Calculated properties

DFT (PBEsol) gives monoclinic BaSnBiTaO6 (No. 8) an average volume per atom of 15.8 Å³ per atom.

DFT (r2SCAN) gives tetragonal WIr8 (No. 139) an unscreened intraband plasma energy of 5.83 eV, a smallest principal Drude plasma energy ħω_p of 5.60 eV, a lowest plasmon energy of 13.99 eV, a Q_LSP (−ε′/ε″) at 633 nm of 0.15, a fraction of incident sunlight absorbed by an opaque specimen of 26 % and a visible light transmission (VLT) through a 10 nm film of 8 %.

r2SCAN+rVV10 gives RbSmO2(10-14) on top of Gd2O3(110) a work of separation of 1.29 J/m2, a shortest nearest-neighbor distance across the interface of 2.28 angstrom and an interface dipole potential step ΔV of -0.622 eV.

DFT (r2SCAN) predicts that cubic KLi4Ag3Cl12 (No. 204) has an absolute value of the nuclear quadrupole coupling constant of chlorine of 33.9 MHz and a highest pure quadrupole resonance frequency of chlorine of 17.3 MHz.

hybrid DFT (HSE06) predicts that a Ta dopant on a Hf site (Ta_Hf) in orthorhombic-I HfO2 (No. 61) has an E_ZPL (hole capture, initial charge 0) of 4.63 eV, a lattice relaxation energy for hole capture by the 0 charge state of 0.88 eV, a mean phonon energy E_ph for capture of a hole by the 0 charge state of 78 meV, a lower limit on the Huang–Rhys factor for hole capture by a center of charge 0 of 11.2, a classical barrier ΔE_b for non-radiative hole capture in the 0 charge state of 4.01 eV and a PL peak position for radiative hole capture by the 0 charge state of 3.75 eV.

DFT (r2SCAN) predicts that tetragonal Na3ZnH5 (No. 140) has a closest Zn–H contact distance of 1.62 angstrom and a closest Na–H contact distance of 2.29 angstrom.

DFT (r2SCAN) predicts that cubic NbMoCr4 (No. 216) has a principal component of the electric field gradient at the niobium site of 0.00 ×10²¹ V/m², a principal component of the electric field gradient at the molybdenum site of 0.00 ×10²¹ V/m², a principal component of the electric field gradient at the chromium site of -2.10 ×10²¹ V/m², an electric field gradient asymmetry η at the chromium nucleus of 0.00, an absolute value of the nuclear quadrupole coupling constant of chromium of 7.60 MHz and a highest pure quadrupole resonance frequency of chromium of 3.80 MHz.

r2SCAN and r2SCAN+rVV10 predicts that monoclinic Ba3Ag2Te4 (No. 12) has a maximum polar LO phonon wavenumber of 150 1/cm.

an independent-particle absorption spectrum (r2SCAN+rVV10, shifted to HSE06's gap) predicts that NaZn(OH)3 (P42bc) (gap: HSE06, wavelength: 589, thickness: 500) has a calculated absorption onset offset E_onset − E_g of 0.11 eV, a n(589 nm) of 1.60 and a 589 nm birefringence of 0.016.

DFT (r2SCAN) predicts that rhombohedral Bi6O8S (No. 148) has a maximum polar LO phonon wavenumber of 607 1/cm.

r2SCAN with HSE06 band edges predicts that BeCu on AlGaN2(0001) (remark: this method failed its lab check) has a Schottky barrier Φ_n of 0.85 eV and a Schottky barrier Φ_p of 3.33 eV.

r2SCAN+rVV10 predicts that C14H11NO (P-1) has an E(VB) − E(VB−1) of 0.29 eV.

DFT (r2SCAN) gives orthorhombic NiGeP (No. 31) a DOS at the Fermi level of 0.15 per eV per atom.

r2SCAN+rVV10 predicts that BaBr2(001) on top of CuGaS2(101) has a work of separation of 0.361 J/m2, a shortest nearest-neighbor distance across the interface of 2.50 angstrom and an interface dipole potential step ΔV of -1.03 eV.

r2SCAN+rVV10 predicts that a neutral Mn-on-Au antisite (Mn_Au) in cubic MnAu2Ga (No. 225) (32-atom cell, from the pure elements) has a formation enthalpy of 0.29 eV.

DFT (r2SCAN) predicts that orthorhombic KRhPu2S4 (No. 63) has a K 3p orbital occupancy per atom of 6.0, an occupied K 3p band center relative to the Fermi level of -14.30 eV, a Rh 4d orbital occupancy per atom of 8.1, an occupied Rh 4d band center relative to the Fermi level of -2.43 eV, a Pu 6d orbital occupancy per atom of 2.2 and a Pu 5f orbital occupancy per atom of 5.3.